{"formula": "Al4SnSiTe2", "sg": "I-4, tetragonal", "xc": "DFT (PBEsol)", "hole mass (harmonic mean over directions) [m_e]": 0.210}
{"formula": "intermetallic LaCoAl4", "sg": "Pmma, orthorhombic", "xc": "HSE06+SOC", "undoped carriers of each sign (300 K) [per cm³]": 3.8e+20, "undoped carriers of each sign (600 K) [per cm³]": 4.5e+20, "undoped carriers of each sign (900 K) [per cm³]": 5.7e+20}
{"formula": "intermetallic Ti2MoAu", "sg": "P4/mmm, tetragonal", "xc": "DFT (r2SCAN)", "volume [Å³ per atom]": 16.2}
{"formula": "HgIn4As4Se", "sg": "R3m, rhombohedral", "xc": "r2SCAN+rVV10", "mean Bader basin volume (Hg) [Å³]": 27.8, "mean Bader basin volume (In) [Å³]": 23.4, "mean Bader basin volume (As) [Å³]": 32.5, "mean Bader basin volume (Se) [Å³]": 32.0}
{"formula": "Cr8O21", "sg": "P-1", "xc": "r2SCAN+U", "largest atomic moment [μB]": 2.27, "magnetisation [T]": 0.00, "lead of parallel spins over the best other order [meV per magnetic atom]": -15}
{"formula": "intermetallic Ru4Al23Pb", "sg": "Cm, monoclinic", "xc": "DFT (r2SCAN)", "lattice constant a [Å]": 9.951, "lattice constant b [Å]": 17.96, "lattice constant c [Å]": 6.620}
{"formula": "Pd5Cu2Si (palladium copper silicide)", "sg": "Pbam, orthorhombic", "xc": "DFT (r2SCAN)", "resistivity times mean free path along worst axis [×10⁻¹⁶ Ω m²]": 19.4}
{"formula": "Ga7P5As2", "sg": "R3m, rhombohedral", "case": "on the lattice of Al7P5As2", "xc": "DD-r2SCANH", "calculated band gap [eV]": 1.98}
{"formula": "Ho2UO6 (holmium uranium oxide)", "sg": "Immm, orthorhombic", "xc": "DFT (r2SCAN)", "electrons per atom (filled shells, O 2p)": 4.7, "band centre from the valence band top (filled shells, O 2p) [eV]": -2.22}
{"formula": "intermetallic Zr3Ru2Zn", "sg": "P4/mmm, tetragonal", "xc": "DFT (r2SCAN)", "interband ε2 (0.5 eV)": 52, "interband ε2 (0.75 eV)": 43, "interband ε2 (1 eV)": 37, "interband ε2 (1.25 eV)": 34, "interband ε2 (1.5 eV)": 38, "interband ε2 (2 eV)": 25}
{"formula": "Sr2Cr(CO3)F5", "sg": "P21/c, monoclinic", "xc": "r2SCAN+U", "energy above hull [meV/atom]": 0.0, "density [g/cm³]": 3.98}
{"formula": "PbSnS2", "sg": "Pmmn", "case": "(100) surface, 8.2 Å film", "xc": "TASK", "calculated band gap [eV]": 1.83, "measured": "bulk PbSnS2 (Pnma): optical gap 1.05 eV"}
{"formula": "AgAu4Sb (silver gold antimonide)", "sg": "Cmmm, orthorhombic", "xc": "DFT (r2SCAN)", "nearest neighbours (Au–Au) [Å]": 2.88, "nearest neighbours (Ag–Au) [Å]": 2.91, "nearest neighbours (Au–Sb) [Å]": 2.92}
{"formula": "WO2 (tungsten oxide)", "sg": "P63/mmc, hexagonal", "xc": "hybrid DFT (HSE06)", "calculated least direct gap [eV]": 2.35, "calculated band gap with spin-orbit coupling [eV]": 1.66}
{"formula": "W2O3(PO4)2", "sg": "P21/m, monoclinic", "xc": "DFT (r2SCAN)", "electron density of states mass [m_e]": 9.6, "effective density of conduction states at 300 K [per cm³]": 7.5e+20, "distance to the next conduction band [eV]": 0.00, "hole mass [m_e]": 7.2, "hole density of states mass [m_e]": 6.3, "effective density of valence states at 300 K [per cm³]": 3.9e+20}
{"formula": "Ba2Mg(BO3)2", "sg": "R-3m, rhombohedral", "xc": "DFT (r2SCAN)", "field gradient Vzz (Ba) [×10²¹ V/m²]": 18.4, "field gradient's asymmetry (Ba)": 0.00, "quadrupole coupling size (Ba) [MHz]": 105, "highest NQR line (Ba) [MHz]": 52.4, "field gradient Vzz (Mg) [×10²¹ V/m²]": 0.24, "field gradient's asymmetry (Mg)": 0.01}
{"formula": "TaWO4", "sg": "Cmmm", "xc": "r2SCAN+U", "electron density of states mass [m_e]": 2.5, "effective density of conduction states at 300 K [per cm³]": 1e+20, "distance to the next conduction band of its spin [eV]": 1.06, "hole mass [m_e]": 1.8, "hole density of states mass [m_e]": 3.2, "effective density of valence states at 300 K [per cm³]": 1.4e+20}
{"formula": "K2AsTe2", "sg": "Pnma, orthorhombic", "xc": "r2SCAN+rVV10", "electrons per atom (filled shells, Te 5s)": 1.8, "band centre from the valence band top (filled shells, Te 5s) [eV]": -10.06, "electrons per atom (filled shells, Te 5p)": 4.8, "band centre from the valence band top (filled shells, Te 5p) [eV]": -1.48}
{"formula": "SnPt3S4Se4", "sg": "P3m1, trigonal", "xc": "HSE06+D3(BJ)", "calculated widest gap near the Fermi level [eV]": 0.441, "calculated gap between filled and empty levels [eV]": 0.441}
{"formula": "intermetallic K2Pt", "sg": "Fm-3m, cubic", "xc": "r2SCAN+SOC", "remark": "The undoped crystal's own electrons and holes change the coefficient by 10 μV/K or more up to 10¹⁸ per cm³ at 600 K and up to 10²⁰ at 900 K, and the second set's often at heavier doping and lower temperature too. Those values, of which some even have their sign reversed, hang on the gap, and on giving electrons and holes the same relaxation time. HSE06 gives these bands a gap of 1.79 eV; The holes are so heavy that they may hop rather than move in bands, which the calculation assumes", "undoped Seebeck coefficient with scattering by density of states (900 K) [μV/K]": -599}
{"formula": "C9H11ClN4", "sg": "P-1, triclinic", "xc": "hybrid DFT (HSE06)", "calculated band gap [eV]": 3.99}
{"formula": "FeV(P2O7)2", "sg": "P1, triclinic", "xc": "r2SCAN+U", "largest spin moment within a sphere [μB]": 4.09}
{"formula": "CoPtRuO6 (cobalt platinum ruthenium oxide)", "sg": "P-31c, trigonal", "case": "at 600 K", "xc": "r2SCAN+U", "frequency below which heat is carried in 100 nm grains (50%) [cm-1]": 84, "frequency below which heat is carried in 100 nm grains (90%) [cm-1]": 206}
{"formula": "TiGeTe6", "sg": "C2/m, monoclinic", "xc": "r2SCAN+rVV10", "vibrational free energy (50 K) [meV/atom]": 21, "vibrational free energy (100 K) [meV/atom]": 14, "vibrational free energy (200 K) [meV/atom]": -13, "vibrational free energy (298 K) [meV/atom]": -52, "vibrational free energy (600 K) [meV/atom]": -214, "vibrational free energy (1000 K) [meV/atom]": -490}